Simulation summary

PBEsol+DMFT at 600 K with a fixed double counting gives thiospinel CoNi2S4 (double counting: fixed, kelvin: 600) a magnetic ions' share of the states at the poorer edge of the gap by DMFT, taken as 0 if there is no gap or a wide band sets it of 0.0 % and an electronic heat capacity coefficient by DMFT of 11.2 mJ/(mol K²). PBEsol+DMFT at 600 K with a fixed double counting predicts that V2N (Pnnm) (double counting: fixed, kelvin: 600) has a magnetic ions' share of the states at the poorer edge of the gap by DMFT, taken as 0 if there is no gap or a wide band sets it of 0.0 % and an electronic heat capacity coefficient by DMFT of 5.7 mJ/(mol K²).